Simulation summary

K2As2Se3S (P1, no. 1)
functional: r2SCAN+rVV10
effective mass mn* for electrons 10° away from the a axis: 0.30 m_0
electron effective mass at 14° from the b axis: 1.7 m_0
me* at 16° from the ab-plane normal: 5.2 m_0

cerium protactinium oxide CePa2O7 (R-3m, no. 166)
functional: r²SCAN
me* in the ab plane: 6.6 m_0

scandium vanadium oxide Sc2V2O7 (C2/m, no. 12)
functional: r2SCAN+U
electron effective mass along the b axis: 1.8 m_0
electron eff. mass (2° off the (100) normal): 1.8 m_0
me* at 2° from c: 3.0 m_0

intermetallic Na2MgSn (P6_3/mmc, no. 194)
functional: r²SCAN
me* in the ab plane: 0.24 m_0
me* along c: 0.35 m_0

C28H18N4O2 (P-1, no. 2)
functional: r2SCAN+rVV10
electron effective mass at 8° from the b axis: 0.63 m_0
effective mass of electrons at an angle of 14° to [10−1]: 7.7 m_0
electron eff. mass (23° off the (100) normal): 13 m_0

Fe4Te3S (P4mm, no. 99)
functional: r2SCAN+rVV10
me* in the ab plane: 2.5 m_0
me* along c: 6.6 m_0

MgGa2Te2Se2 (P1)
functional: r2SCAN+rVV10
effective mass of electrons at an angle of 5° to [01−1]: 0.21 m_0
effective mass mn* for electrons 17° away from the a axis: 0.24 m_0
effective mass of electrons at an angle of 14° to [111]: 0.37 m_0

C15H10Br4N2 (P-1, no. 2)
functional: r2SCAN+rVV10
effective mass mn* for electrons 8° away from the a axis: 15 m_0
effective mass of electrons at an angle of 25° to [01−1]: 26 m_0

potassium sodium dysprosium fluoride K2NaDyF6 (I4/m, no. 87)
functional: r²SCAN
me* in the ab plane: 0.55 m_0
me* along c: 0.59 m_0

K2Sr3Si3O10 (C2/c, no. 15)
functional: r²SCAN
effective mass mn* for electrons 2° away from the a axis: 0.44 m_0
electron effective mass along the b axis: 0.45 m_0
me* at 2° from the ab-plane normal: 0.47 m_0

KFeCr2O7(O2) (P2_1/m, no. 11)
functional: r2SCAN+U
electron effective mass along the b axis: 1.0 m_0
effective mass of electrons at an angle of 14° to [10−1]: 2.2 m_0
electron eff. mass (22° off the (100) normal): 4.7 m_0

K2NiF4-type calcium orthosilicate (I4/mmm, no. 139)
functional: r²SCAN
me* in the ab plane: 0.59 m_0
me* along c: 0.77 m_0